DFT results

With r2SCAN+rVV10, we obtain for a-Si–C (60 at.% Si and 40 at.% C, 2.644 g/cc) (remark: a learned potential made the glass; this method failed its lab check; its conductivities tend to be low) a Allen-Feldman thermal conductivity at 300 K of 1.08 W/(m K) and a thermal diffusivity at 300 K of 0.543 mm²/s.
Calculations on a-N$_{0.38}$Si$_{0.32}$H$_{0.3}$ (2.261 g/cc) with r2SCAN+rVV10 (remark: a learned potential made the glass; this method failed its lab check; its conductivities tend to be low) yield a Allen-Feldman thermal conductivity at 300 K of 0.813 W/(m K) and a thermal diffusivity at 300 K of 0.436 mm²/s.